First-principles data

formula  symmetry  theory  remark  magnetic moment [μB/formula unit]
TiV2O7  C2/c  r2SCAN meta-GGA  -  0.00
chalcopyrite AgFeSe2  -  HSEsol  in its own antiferromagnetic order  0.00
tetragonal LaIrPtBeSi  No. 129  DFT (PBE)  -  0.00
rhombohedral LaIr3  No. 166  r2SCAN meta-GGA  -  0.00